We ran r2SCAN with HSE06 band edges on Eu_La in AgLa3O6 (space group P2/m, No. 10) (site 2n at 0.39 0.5 0.23) (remark: further charges may be stable) and found that its emission width at 300 K (electron capture at charge +1) is 0.34 eV. We ran r2SCAN+rVV10 with the gap of HSE06, with independent particles on K4ZnBi2 (space group C2221) and found that its highest principal long-wave refractive index is 3.14 and its energy of the single oscillator that stands for its dispersion is 2.7 eV. We ran PET-OMat-S (machine-learned potential) on Ga4InPSb4 (space group R3m, No. 160) and found that its elastic constant C44 is 23.35 GPa, its Poisson's ratio (Hill average) is 0.265, its Vickers hardness (empirical estimate) is 3.761 GPa, its longitudinal speed of sound in a polycrystal is 3.891 km/s, its transverse speed of sound in a polycrystal is 2.201 km/s and its elastic Debye temperature is 236.0 K. When copper cadmium germanium sulfide (space group I-42m, No. 121) is calculated with DFT (r2SCAN), the bulk modulus is 77 GPa.